AgMnBrCl<sub>6</sub> (No. 5) / r²SCAN+U+rVV10 / energy above hull (E<sub>hull</sub>) 61 meV atom⁻¹ / mass per unit volume 2.92 g/cm^3
CaPt<sub>4</sub>P<sub>6</sub> (No. 15) / r2SCAN meta-GGA / energy above hull (E<sub>hull</sub>) 0.0 meV atom⁻¹ / energy of cohesion 5.04 eV per atom / mass per unit volume 8.89 g/cm^3 / formation energy E<sub>f</sub> calculated with spin–orbit coupling (SOC) -0.922 eV per atom
HoAl<sub>3</sub>C<sub>3</sub> (No. 194) / r2SCAN meta-GGA (remark: 4f levels left out) / energy above hull (E<sub>hull</sub>) 0.0 meV atom⁻¹ / mass per unit volume 5.39 g/cm^3
Ra2HfS4 (I4/mmm) / r²SCAN+rVV10 / energy above hull (E<sub>hull</sub>) 0.0 meV atom⁻¹ / energy of cohesion 5.41 eV per atom / mass per unit volume 6.34 g/cm^3 / formation energy E<sub>f</sub> calculated with spin–orbit coupling (SOC) -2.212 eV per atom
C20H18N2O8 (P-1) / r²SCAN+rVV10 / energy above hull (E<sub>hull</sub>) 218 meV atom⁻¹ / energy of cohesion 5.11 eV per atom / mass per unit volume 1.60 g/cm^3
NdPS (No. 62) / r2SCAN meta-GGA (remark: 4f levels left out) / energy above hull (E<sub>hull</sub>) 0.0 meV atom⁻¹ / mass per unit volume 5.20 g/cm^3
NH4NiPO4·H2O (Pmn21, orthorhombic) / r²SCAN+U+rVV10 / energy above hull (E<sub>hull</sub>) 0.0 meV atom⁻¹ / mass per unit volume 2.77 g/cm^3 [measured: density = 2.7 g/cm³ (orthorhombic)]
Tl<sub>3</sub>NpF<sub>8</sub> (No. 221) / r2SCAN meta-GGA / energy above hull (E<sub>hull</sub>) 45 meV atom⁻¹ / energy of cohesion 4.27 eV per atom / mass per unit volume 7.35 g/cm^3 / formation energy E<sub>f</sub> calculated with spin–orbit coupling (SOC) -2.761 eV per atom